DFT results

* ZnInPS (R3m): PET-MAD-S 1.6 (machine-learned potential) volume of the conventional unit cell (hexagonal axes, Z = 3) 274.9 Å³
* hexagonal titanium diboride: r²SCAN+D4 unit cell volume 25.26 Å³, number of formula units Z 1